formula; symmetry; system; method; direction-averaged κL for 20 nm grains at 300 K from the phonon BTE with an MLIP [W/m·K]
AlYO3; Pnma; temperature: 300, grain: 20; Boltzmann equation in PET-MAD, on a structure that the potential relaxed and DFT didn't; 4.29
SnZn2GeN4; P-4m2; temperature: 300, grain: 20; Boltzmann equation in PET-MAD, on a structure that the potential relaxed and DFT didn't; 9.58